Calculated properties

LiCu3HfSe4 (P-43m) by hybrid DFT (HSE06) => calculated energy gap 2.75 eV
chalcopyrite CuBS2(101) on a cubic Sc2O3(100) substrate by r2SCAN+rVV10 => work of separation per unit area 1.40 J/m², shortest interatomic distance across the interface 1.86 Å, interface dipole Δ 1.38 eV
Ni4GeSi3 (P21/m) by DFT (r2SCAN) => NN Ni–Si separation 2.26 Å, NN Ni–Ge separation 2.32 Å
HfNi3Ga2 (P63/mmc) by DFT (r2SCAN) => principal component of the electric field gradient at the hafnium site -13.0 ×10²¹ V/m², asymmetry parameter of the electric field gradient at Hf 0.00, magnitude of CQ(Hf) 1056 MHz, highest Hf NQR frequency 226 MHz, principal component of the electric field gradient at the gallium site 5.14 ×10²¹ V/m², asymmetry parameter of the electric field gradient at Ga 0.00